First-principles data

- tetragonal GaSbO₄ in I4₁md: r²SCAN+rVV10 cell volume V 256.3 Å³, number of atoms in the cell 24
- monoclinic lanthanum palladium silicide LaPd₃Si₂ in C2/m: r2SCAN meta-GGA cell volume V (36 atoms) 636.5 Å³, volume per atom 17.68 Å³